Computed values

Compound  Space group  Functional  Result
Ag$_{2}$CaPbBr$_{6}$  R3, #146  r2SCAN meta-GGA  volume of the unit cell (hexagonal axes, Z = 3) 927.2 Å³
CdHg$_{3}$S$_{2}$Te$_{2}$  Amm2, #38  PET-OMAD-S (machine-learned potential)  conventional cell volume 474.3 Å³; number of formula units Z 2
orthorhombic perovskite CaCrO$_{3}$  -  r2SCAN+U  unit cell volume (Z = 4) 209.6 Å³
VMoN2  Pmm2  MACE-MPA-0 (machine-learned potential)  cell volume V 37.54 Å³; number of formula units Z 1; volume per atom 9.386 Å³
As$_{2}$PoTe$_{2}$  C2/m, #12  r2SCAN+rVV10  unit cell volume 594.8 Å³; number of formula units Z 4
MgFeO$_{2}$  P4/mmm, #123  SOGGA  unit cell volume 37.82 Å³; number of atoms in the cell 4
Ca$_{3}$SnGe$_{2}$Te$_{6}$  P1, #1  optB88-vdW  volume of the conventional unit cell (12 atoms) 386.9 Å³
Ca$_{2}$Al$_{3}$SnGe$_{4}$  Cm, #8  PET-MAD-S 1.6 (machine-learned potential)  unit cell volume 454.9 Å³; number of formula units Z 2
Ac$_{2}$Ag$_{2}$In  Cmmm, #65  r2SCAN meta-GGA  volume of the conventional unit cell 296.4 Å³; number of atoms in the cell 10
Ba$_{2}$YO$_{3}$F  P4/nmm, #129  HSE06 hybrid DFT  unit-cell volume (Z = 2) 259.9 Å³; volume per atom 18.57 Å³
LaAgSi  I4$_{1}$md, #109  r2SCAN+rVV10  unit-cell volume (Z = 4) 282.7 Å³
HfBi  P213  HSE06 hybrid DFT  unit cell volume 189.9 Å³; number of formula units Z 4
B1 MgO  -  PET-MAD-S 1.6 (machine-learned potential)  cell volume V 74.23 Å³; number of atoms in the cell 8
CuInTe$_{2}$  I$\bar{4}$2d, #122  optB88-vdW  conventional cell volume 511.2 Å³; number of atoms in the cell 16
MoW$_{2}$C  Cmcm, #63  DFT (PBEsol)  conventional cell volume (16 atoms) 204.1 Å³
chalcopyrite AgGaSe$_{2}$  I$\bar{4}$2d, #122  DFT (PBE)  unit cell volume (16 atoms) 415.5 Å³